{"formula": "Ag1 P1 Pd1", "sg": "F-43m", "xc": "GGA-PBEsol", "conventional cell volume (Z = 4) [Å³]": 195.0}
{"formula": "Cd3 Hg1 Se2 Te2", "sg": "P3m1", "xc": "r²SCAN", "unit cell volume [Å³]": 256.4, "number of formula units Z": 1}
{"formula": "Hf2 Se3 Te3 Zr1", "sg": "P3m1", "xc": "vdW-DF3-opt1", "unit cell volume (Z = 1) [Å³]": 241.8}
{"formula": "CsHg2Cl4", "sg": "P-1", "xc": "r²SCAN+rVV10", "volume of the conventional unit cell [Å³]": 424.5, "number of atoms in the cell": 14}
{"formula": "Ba2Pt2Al", "sg": "C2/c", "xc": "r²SCAN", "conventional cell volume [Å³]": 524.0, "number of atoms in the cell": 20}
{"formula": "Ge1 In1 Si1", "sg": "Cmcm", "xc": "r²SCAN", "volume of the unit cell [Å³]": 3607, "number of atoms in the cell": 156}
{"formula": "Nb1 Sc1 Sn2", "sg": "Pmn21", "xc": "PET-OMat-S (machine-learned potential)", "unit-cell volume (Z = 2) [Å³]": 177.8}
{"formula": "elpasolite Cs2NaYF6", "xc": "PET-OMat-S (machine-learned potential)", "volume of the conventional unit cell [Å³]": 776.3, "number of formula units Z": 4}
{"formula": "W2Be3Si", "sg": "P63/mmc", "xc": "r²SCAN", "unit cell volume (12 atoms) [Å³]": 130.7, "volume per atom [Å³]": 10.89}
{"formula": "Ti2Ag5Au", "sg": "Cmmm", "xc": "EAM (force field)", "conventional cell volume (16 atoms) [Å³]": 276.6}
{"formula": "Ba2 Cu1 Rh1", "sg": "P63/mmc", "xc": "r²SCAN+rVV10", "cell volume V [Å³]": 275.5, "number of formula units Z": 2}
{"formula": "Cd1 Cs4 H2 Sb2 Zn1", "sg": "Pm", "xc": "GGA-PBEsol", "volume of the unit cell [Å³]": 356.4, "number of formula units Z": 1, "volume per atom [Å³]": 35.64}